Computed values

Compound & Symmetry & Functional & Result \\
\hline
ScZrV$_{2}$P$_{2}$ & I4mm, #107 & PET-OMAD-S (machine-learned potential) & volume of the conventional unit cell (Z = 2) 179.1 Å³ \\
YIr$_{2}$PtGa$_{2}$ & Cmmm, #65 & r²SCAN & volume of the conventional unit cell 206.3 Å³; number of atoms in the cell 12 \\
CrCo2 & Cmcm & PET-OMat-S (machine-learned potential) & volume of the conventional unit cell (12 atoms) 127.6 Å³ \\
W2TaB2 & P4/mbm & PBEsol & volume of the conventional unit cell (Z = 2) 116.9 Å³ \\
Mg$_{16}$Cr$_{7}$N$_{24}$S & Pm, #6 & HSE06 & volume of the conventional unit cell (48 atoms) 557.3 Å³ \\
Zr$_{3}$MoC$_{2}$N$_{2}$ & P$\bar{6}$m2, #187 & r²SCAN-L & volume of the conventional unit cell 94.40 Å³; number of formula units Z 1; volume per atom 11.80 Å³ \\
BaPb$_{2}$SnTe$_{4}$ & P2/m, #10 & optPBE-vdW & volume of the conventional unit cell (8 atoms) 300.5 Å³; volume per atom 37.56 Å³ \\
Cs2FeCuH6 & P-3m1 & r²SCAN & volume of the conventional unit cell (10 atoms) 158.0 Å³ \\